1. Zn₂SrLi₂Ge₂ (space group #166): r²SCAN density of states at the Fermi level 0.20 per eV per atom
2. Sn₄CuRu (space group #140): r²SCAN density of states at the Fermi level 0.44 per eV per atom
3. PtCo₆Sc₁₂ (space group #204): r²SCAN density of states at the Fermi level 0.80 per eV per atom
4. Sc₄Te₅Se (space group #12): r2SCAN+rVV10 density of states at the Fermi level 0.17 per eV per atom
5. Al₃IrSc₄ (space group #47): r²SCAN density of states at the Fermi level 0.28 per eV per atom
6. Pa2FePt3Si4 (space group P-4m2): r²SCAN density of states at the Fermi level 0.35 per eV per atom
7. SrCuMnSe3 (space group P21/m): r²SCAN density of states at the Fermi level 0.47 per eV per atom
8. SnSc₄SbN (space group #63): r²SCAN density of states at the Fermi level 0.46 per eV per atom